First-principles data

| Compound | Symmetry | Theory | Remark | Result | experimental value |
|---|---|---|---|---|---|
| amorphous Ge26Sb17Se57 | - | r2SCAN+rVV10 | a learned potential made the glass | mass density (ρ) 4.81 g/cm^3 | - |
| Hf2ZrSe3Te3 | P3m1 | r2SCAN+D3(BJ) | - | calculated density 7.078 g/cm^3; mean NN distance 2.766 Å; lattice constant a 3.844 Å; lattice constant c 19.58 Å; avg. NN distance at the Zr site (6 neighbors) 2.882 Å | - |
| amorphous In0.95Hf0.05O1.525 | - | r2SCAN+rVV10 | a learned potential made the glass | mass density (ρ) 6.995 g/cm^3; elastic modulus 106.153 GPa; mean cationic coordination number ⟨CN⟩ 5.600; average distance between bonded atoms 2.152 Å; formation energy E_f -1.880 eV/atom | - |
| amorphous Al0.47Si0.29P0.15Li0.09Ox | - | r2SCAN+rVV10 | a learned potential made the glass | mass density (ρ) 2.60 g/cm^3 | - |
| URh2Zn20 | Fd-3m | r²SCAN | - | calculated density 8.34 g/cm^3 | - |
| orthorhombic LiAg4Sb (lithium silver antimonide) | Cmmm, no. 65 | r²SCAN | - | calculated density 8.55 g/cm^3; energy above the convex hull of competing phases 43 meV atom⁻¹; E_coh 2.73 eV/atom; total density of states (TDOS) at EF 0.29 per eV per atom | - |
| monoclinic Zr5Se (zirconium selenide) | C2/m, no. 12 | r²SCAN | - | calculated density 6.83 g/cm^3; energy above the convex hull of competing phases 213 meV atom⁻¹; E_coh 5.48 eV/atom; total density of states (TDOS) at EF 0.87 per eV per atom | - |
| cubic BaZrO3 | Pm-3m, no. 221 | r2SCAN+rVV10 | - | calculated density 6.22 g/cm^3; energy above the convex hull of competing phases -54 meV atom⁻¹; E_coh 7.00 eV/atom | density 6.26 g/cm³ (cubic, theoretical (X-ray) density) |
| triclinic AgCu6VMo5O24 | P1, no. 1 | r2SCAN+U | - | calculated density 4.52 g/cm^3; energy above the convex hull of competing phases 16 meV atom⁻¹ | - |
| amorphous Si55La35Al10 oxynitride with 34% N | - | r2SCAN+rVV10 | a learned potential made the glass | mass density (ρ) 4.263 g/cm^3; elastic modulus 99.973 GPa; mean cationic coordination number ⟨CN⟩ 5.008; average distance between bonded atoms 2.108 Å; formation energy E_f -2.615 eV/atom | - |
| rock salt ScAs | Fm-3m, no. 225 | r2SCAN+rVV10 | - | calculated density 4.90 g/cm^3; energy above the convex hull of competing phases -405 meV atom⁻¹; E_coh 5.25 eV/atom; total density of states (TDOS) at EF 0.11 per eV per atom | cohesive energy 945 kJ/mol (heats of formation) |
| amorphous B19Co50Fe19Y12 | - | r²SCAN | a learned potential made the glass | mass density (ρ) 7.181 g/cm^3; formation energy E_f -0.032 eV/atom | - |
| amorphous As39Ge18Te28Se15 | - | r2SCAN+rVV10 | a learned potential made the glass | mass density (ρ) 4.980 g/cm^3; elastic modulus 23.468 GPa; mean number of nearest neighbours 2.773; average distance between bonded atoms 2.535 Å; formation energy E_f 0.028 eV/atom | - |
| amorphous ZrLaOxNy (Zr:La = 90:10, O:N = 61:39) | - | r2SCAN+rVV10 | a learned potential made the glass | mass density (ρ) 5.60 g/cm^3 | - |
| amorphous Ge7Sb25Se68 | - | r2SCAN+rVV10 | a learned potential made the glass | mass density (ρ) 4.87 g/cm^3 | - |
| tetragonal Mg2Rh5AlB2 (magnesium rhodium aluminum boride) | P4/mbm, no. 127 | r²SCAN | - | calculated density 8.04 g/cm^3; energy above the convex hull of competing phases -58 meV atom⁻¹; E_coh 5.42 eV/atom; total density of states (TDOS) at EF 0.25 per eV per atom | - |